First-principles data

HSE06 gives CdPbGeAsP in P1 a magnetic moment per formula unit of 0.00 μB.